DFT results

Calculations on Cr₃Mn₃O₈ [C2/m] (calculated at 600 K) with r²SCAN+U yield a wavenumber below which modes carry 50% of the heat in a polycrystal with 100 nm grains of 100 1/cm and a wavenumber below which modes carry 90% of the heat in a polycrystal with 100 nm grains of 263 1/cm.
With r²SCAN+rVV10, we obtain for BaP₂Sc₂ [I4/mmm] a σ_abs/V for a small spherical nanoparticle in water at λ = 400–700 nm of 11 μm²/μm³ and a σ_abs/V for a small spherical nanoparticle in water at λ = 700–1350 nm of 9.3 μm²/μm³.
With DFT-r2SCAN, we obtain for Al₂SiU [P4/mmm] a (ρλ)_max (worst transport axis) of 14.6 ×10⁻¹⁶ Ω m².
With r²SCAN with HSE06 band edges, we obtain for a fluorine vacancy defect in F₄MoO₂Rb₂ [Ama2] (8c site at fractional coordinates (0.07, 0.38, 0.74), growth optimized for forming this defect) a defect formation energy E^f for a mid-gap Fermi level of -0.38 eV.
Calculations on AgCe₂S₄ [Fdd2] with DFT-r2SCAN yield a principal EFG component Vzz at the Ag site of -8.51 ×10²¹ V/m² and a quadrupole asymmetry parameter for silver of 0.11.
With DFT-r2SCAN, we obtain for FNb₃O₇ [Cmmm] a Nb 4d PDOS per atom integrated over occupied states of 2.4, a centre of gravity of the occupied Nb 4d states with respect to the top of the valence band of -4.17 eV, an O 2p PDOS per atom integrated over occupied states of 4.8, a centre of gravity of the occupied O 2p states with respect to the top of the valence band of -2.68 eV, a F 2p PDOS per atom integrated over occupied states of 5.5 and a centre of gravity of the occupied F 2p states with respect to the top of the valence band of -6.52 eV.
With r²SCAN+SOC, we obtain for mobile holes (h⁺) in ordered Hg₀.₅Zn₀.₅Se₀.₅S₀.₅ [R3m] (remark: The undoped crystal's own electrons and holes change the coefficient by 10 μV/K or more up to 10¹⁸ per cm³ at 600 K and up to 10¹⁹ at 900 K, and the second set's often at heavier doping and lower temperature too. Those values hang on the gap, and on giving electrons and holes the same relaxation time. r2SCAN usually makes a gap too narrow. HSE06 gives these bands a gap of 1.18 eV) a maximum S²σ/τ at 300 K for abs(S) ≥ 100 μV/K of 9.9 ×10¹⁰ W/(m K² s).
With DFT-r2SCAN, we obtain for Ir₃Se₈ [R3̄] a perceptual lightness L* of 73, an a* of -2, a CIE b* of 0.00 and a chroma (C*ab) of 2.
Calculations on silicon replacing carbon in C₃Mg₂ [Pnnm] (Wyckoff position 4g (0.21, 0.88, 0)) with r²SCAN with HSE06 band edges yield a no. of unpaired e⁻ (charge +1) of 1 and a no. of unpaired e⁻ (charge 0) of 0.00.
With DFT-PBEsol, we obtain for CrLiS₂ [P3̄m1] (with the lattice vectors of LiCrSe₂) a max. atomic spin moment ms of 2.945 Bohr magnetons, a magnetocrystalline anisotropy energy E_MCA (positive favors an easy axis) of 0.012 meV/atom, a magnetocrystalline anisotropy constant K (K > 0 for an easy axis) of 0.112 MJ/m³ and a local orbital moment on the most magnetic species of -0.024 Bohr magnetons. Experimentally, unstrained CrLiS2 (P-3m1) has an ordered moment of 2.26 μB (for Cr, powder neutron diffraction).
Calculations on PtS₃Se₅Sn₃ [P3m1] with r²SCAN+rVV10 yield a lattice parameter a of 3.737 angstrom, a c of 23.68 angstrom, a ρ_calc of 6.043 g/cm3 and a mean nearest-neighbour (NN) spacing of 2.603 angstrom.
With r²SCAN+rVV10, we obtain for As₂Ge₂Te₅ (0001) [P3̄m1] (outermost layer Te, subsurface As) a specific surface energy of 0.17 J/m^2.
With DFT-r2SCAN, we obtain for ErMoO₆Pa [P4₂nm] a cell volume per atom of 13.7 A^3/atom.
Calculations on alpha-SnSe [Pnma] (at 300 K) with r²SCAN+rVV10 yield a median phonon mean free path for heat conduction of 13 nm, a median velocity of the phonons responsible for heat conduction of 1.4 km/s and a median relaxation time of heat-carrying phonons of 9.1 ps.
Calculations on CoLiO₈Se₂ [C2/m] with r²SCAN+U yield a mean Co spin magnetic moment including the spin polarization it induces of 4 Bohr magnetons.
Calculations on Ag5Al3 [Pmm2] with DFT-r2SCAN yield a (ρλ)_max (worst transport axis) of 12.0 ×10⁻¹⁶ Ω m².